We ran r2SCAN on intermetallic ScMn₂Pd₉ [P4/mmm, no. 123] and found that its largest local spin moment inside an integration sphere is 4.18 μB. We ran r2SCAN on intermetallic NbMnRu₂ [Fm-3m, no. 225] and found that its largest local spin moment inside an integration sphere is 3.83 μB.